Calculated properties

VMoO5 (space group Cm)
functional: r²SCAN+U shifted to the HSE06 gap
theoretical offset of the absorption onset above the band gap: 0.11 eV
threshold energy for direct absorption of 10 per micrometer: 2.53 eV
optical absorption coefficient for vertical transitions at a wavelength of 589 nm: 0.00 per μm
ideal solar cell efficiency for a 0.5 μm thick absorber with direct absorption only: 12.5 %

Ti3NbO8 (space group C2/m)
functional: r²SCAN+U shifted to the HSE06 gap
theoretical offset of the absorption onset above the band gap: 0.22 eV
threshold energy for direct absorption of 10 per micrometer: 1.88 eV
optical absorption coefficient for vertical transitions at a wavelength of 589 nm: 11 per μm
ideal solar cell efficiency for a 0.5 μm thick absorber with direct absorption only: 25.0 %

orthorhombic LiAgSe (space group Fddd)
functional: r²SCAN shifted to the HSE06 gap
theoretical offset of the absorption onset above the band gap: 0.59 eV
threshold energy for direct absorption of 10 per micrometer: 3.51 eV
optical absorption coefficient for vertical transitions at a wavelength of 589 nm: 0.00 per μm
ideal solar cell efficiency for a 0.5 μm thick absorber with direct absorption only: 4.5 %

monoclinic In₈Te₁₂S₃ (space group C2/c)
functional: r²SCAN+rVV10 shifted to the HSE06 gap
theoretical offset of the absorption onset above the band gap: 0.01 eV
threshold energy for direct absorption of 10 per micrometer: 1.76 eV
optical absorption coefficient for vertical transitions at a wavelength of 589 nm: 41 per μm
ideal solar cell efficiency for a 0.5 μm thick absorber with direct absorption only: 29.7 %

monoclinic RbCoTiS₃ (space group P2₁/m)
functional: r²SCAN shifted to the HSE06 gap
theoretical offset of the absorption onset above the band gap: 0.11 eV
ideal solar cell efficiency for a 0.5 μm thick absorber with direct absorption only: 26.5 %

orthorhombic SrCuCmS₃ (space group Cmcm)
functional: r²SCAN shifted to the HSE06 gap
theoretical offset of the absorption onset above the band gap: 0.62 eV
threshold energy for direct absorption of 10 per micrometer: 3.38 eV
optical absorption coefficient for vertical transitions at a wavelength of 589 nm: 0.00 per μm
ideal solar cell efficiency for a 0.5 μm thick absorber with direct absorption only: 5.2 %

tetragonal CdBeTe₂ (space group I4̄2d)
functional: r²SCAN+rVV10 shifted to the HSE06 gap
theoretical offset of the absorption onset above the band gap: 0.07 eV
threshold energy for direct absorption of 10 per micrometer: 3.46 eV
optical absorption coefficient for vertical transitions at a wavelength of 589 nm: 0.00 per μm
ideal solar cell efficiency for a 0.5 μm thick absorber with direct absorption only: 6.9 %

triclinic Ca₂AgTeO₆ (space group P1)
functional: r²SCAN shifted to the HSE06 gap
theoretical offset of the absorption onset above the band gap: 0.10 eV
threshold energy for direct absorption of 10 per micrometer: 2.06 eV
ideal solar cell efficiency for a 0.5 μm thick absorber with direct absorption only: 18.6 %

monoclinic CaLaO₂(O₂) (space group Cm)
functional: r²SCAN shifted to the HSE06 gap
theoretical offset of the absorption onset above the band gap: 0.27 eV
threshold energy for direct absorption of 10 per micrometer: 2.08 eV
optical absorption coefficient for vertical transitions at a wavelength of 589 nm: 15 per μm
ideal solar cell efficiency for a 0.5 μm thick absorber with direct absorption only: 19.5 %

BaSrMgAsP (space group Cmc21)
functional: r²SCAN+rVV10 shifted to the HSE06 gap
theoretical offset of the absorption onset above the band gap: 0.15 eV
threshold energy for direct absorption of 10 per micrometer: 2.30 eV
optical absorption coefficient for vertical transitions at a wavelength of 589 nm: 3.3 per μm
ideal solar cell efficiency for a 0.5 μm thick absorber with direct absorption only: 23.7 %

monoclinic Rb₂Tl₂PtO₆ (space group C2/m)
functional: r²SCAN shifted to the HSE06 gap
theoretical offset of the absorption onset above the band gap: 0.59 eV
threshold energy for direct absorption of 10 per micrometer: 3.33 eV
optical absorption coefficient for vertical transitions at a wavelength of 589 nm: 0.00 per μm
ideal solar cell efficiency for a 0.5 μm thick absorber with direct absorption only: 4.7 %

rhombohedral Cs₂Pa₃NpO₁₂ (space group R3̄m)
functional: r²SCAN shifted to the HSE06 gap + spin-orbit coupling
theoretical offset of the absorption onset above the band gap: 0.10 eV
threshold energy for direct absorption of 10 per micrometer: 3.85 eV
optical absorption coefficient for vertical transitions at a wavelength of 589 nm: 0.00 per μm
ideal solar cell efficiency for a 0.5 μm thick absorber with direct absorption only: 9.3 %

Ta3SBr7 (space group Cm)
functional: r²SCAN+rVV10 shifted to the HSE06 gap
theoretical offset of the absorption onset above the band gap: 0.02 eV
threshold energy for direct absorption of 10 per micrometer: 1.71 eV
optical absorption coefficient for vertical transitions at a wavelength of 589 nm: 0.72 per μm
ideal solar cell efficiency for a 0.5 μm thick absorber with direct absorption only: 23.1 %

monoclinic Tl₃Nd₂HoS₆ (space group C2/m)
functional: r²SCAN+rVV10 shifted to the HSE06 gap
remark: 4f levels left out
theoretical offset of the absorption onset above the band gap: 0.85 eV
threshold energy for direct absorption of 10 per micrometer: 3.73 eV
optical absorption coefficient for vertical transitions at a wavelength of 589 nm: 0.00 per μm
ideal solar cell efficiency for a 0.5 μm thick absorber with direct absorption only: 3.1 %

orthorhombic ZnNiMoO(PO₄)₂ (space group Pnma)
functional: r²SCAN+U shifted to the HSE06 gap
theoretical offset of the absorption onset above the band gap: 0.40 eV
threshold energy for direct absorption of 10 per micrometer: 3.93 eV
optical absorption coefficient for vertical transitions at a wavelength of 589 nm: 0.21 per μm
ideal solar cell efficiency for a 0.5 μm thick absorber with direct absorption only: 10.7 %

triclinic Sr₂MnN₃ (space group P1̄)
functional: r²SCAN shifted to the HSE06 gap
theoretical offset of the absorption onset above the band gap: 0.01 eV
threshold energy for direct absorption of 10 per micrometer: 2.11 eV
optical absorption coefficient for vertical transitions at a wavelength of 589 nm: 9.8 per μm
ideal solar cell efficiency for a 0.5 μm thick absorber with direct absorption only: 28.0 %

Zn5Te4Se (space group P3m1)
functional: r²SCAN+rVV10 shifted to the HSE06 gap
theoretical offset of the absorption onset above the band gap: 0.42 eV
threshold energy for direct absorption of 10 per micrometer: 3.55 eV
optical absorption coefficient for vertical transitions at a wavelength of 589 nm: 1.3 per μm
ideal solar cell efficiency for a 0.5 μm thick absorber with direct absorption only: 18.6 %

orthorhombic MgHfSe₃ (space group Cmc2₁)
functional: r²SCAN+rVV10 shifted to the HSE06 gap
theoretical offset of the absorption onset above the band gap: 0.17 eV
threshold energy for direct absorption of 10 per micrometer: 2.89 eV
optical absorption coefficient for vertical transitions at a wavelength of 589 nm: 0.21 per μm
ideal solar cell efficiency for a 0.5 μm thick absorber with direct absorption only: 16.8 %

rhombohedral PbAs₂Se₄ (space group R3̄m)
functional: r²SCAN+rVV10 shifted to the HSE06 gap
theoretical offset of the absorption onset above the band gap: 0.34 eV
threshold energy for direct absorption of 10 per micrometer: 1.53 eV
optical absorption coefficient for vertical transitions at a wavelength of 589 nm: 53 per μm
ideal solar cell efficiency for a 0.5 μm thick absorber with direct absorption only: 22.3 %

orthorhombic Sr₃ScAs₃ (space group Cmce)
functional: r²SCAN+rVV10 shifted to the HSE06 gap
theoretical offset of the absorption onset above the band gap: 0.19 eV
threshold energy for direct absorption of 10 per micrometer: 2.57 eV
optical absorption coefficient for vertical transitions at a wavelength of 589 nm: 0.75 per μm
ideal solar cell efficiency for a 0.5 μm thick absorber with direct absorption only: 18.7 %

monoclinic K₃Cr₁₁S₁₈ (space group C2/m)
functional: r²SCAN shifted to the HSE06 gap
theoretical offset of the absorption onset above the band gap: 0.35 eV
threshold energy for direct absorption of 10 per micrometer: 2.59 eV
optical absorption coefficient for vertical transitions at a wavelength of 589 nm: 0.00 per μm
ideal solar cell efficiency for a 0.5 μm thick absorber with direct absorption only: 11.8 %

tetragonal RbMgBi (space group P4/nmm)
functional: r²SCAN shifted to the HSE06 gap + spin-orbit coupling
theoretical offset of the absorption onset above the band gap: 0.26 eV
threshold energy for direct absorption of 10 per micrometer: 1.87 eV
optical absorption coefficient for vertical transitions at a wavelength of 589 nm: 16 per μm
ideal solar cell efficiency for a 0.5 μm thick absorber with direct absorption only: 8.0 %

monoclinic Ga₄SnTe₇ (space group Pc)
functional: r²SCAN+rVV10 shifted to the HSE06 gap
theoretical offset of the absorption onset above the band gap: 0.19 eV
threshold energy for direct absorption of 10 per micrometer: 2.47 eV
optical absorption coefficient for vertical transitions at a wavelength of 589 nm: 2.6 per μm
ideal solar cell efficiency for a 0.5 μm thick absorber with direct absorption only: 22.0 %

monoclinic Tl₃La₂USe₆ (space group C2/m)
functional: r²SCAN+rVV10 shifted to the HSE06 gap
theoretical offset of the absorption onset above the band gap: 0.01 eV
threshold energy for direct absorption of 10 per micrometer: 1.71 eV
optical absorption coefficient for vertical transitions at a wavelength of 589 nm: 10 per μm
ideal solar cell efficiency for a 0.5 μm thick absorber with direct absorption only: 29.5 %